| formula | space group | method | remark | B/G ratio | longitudinal sound velocity [km s⁻¹] | v$_{t}$ [km s⁻¹] | Debye-averaged speed of sound [km s⁻¹] | characteristic Debye temperature Θ [K] | glass limit of κ$_{lat}$ [W/(m K)] |
|---|---|---|---|---|---|---|---|---|---|
| Zr$_{4}$BiSb | I4mm | r²SCAN | metallic, and in good metals electrons carry most of the heat | 4.15 | 4.16 | 1.78 | 2.01 | 209 | 0.53 |